DFT results

1. LiAcOBr2 [P4/nmm]: r2SCAN mean Bader effective charge QB of Li 0.92 e, mean Bader effective charge QB of Ac 2.23 e, mean Bader effective charge QB of O -1.44 e, mean Bader effective charge QB of Br -0.85 e
2. zinc bisulfate (Zn(HSO4)2) [P21/c]: r2SCAN mean Bader effective charge QB of Zn 1.52 e, mean Bader effective charge QB of H 0.67 e, mean Bader effective charge QB of S 4.09 e, mean Bader effective charge QB of O -1.38 e
3. Li3Tl3CdI8 [R-3m]: r2SCAN+rVV10 mean Bader effective charge QB of Li 0.91 e, mean Bader effective charge QB of Tl 0.59 e, mean Bader effective charge QB of Cd 0.92 e, mean Bader effective charge QB of I -0.68 e
4. Ti4Mo3Pd [Pmmm]: r2SCAN mean Bader effective charge QB of Ti 1.16 e, mean Bader effective charge QB of Mo -1.05 e, mean Bader effective charge QB of Pd -1.49 e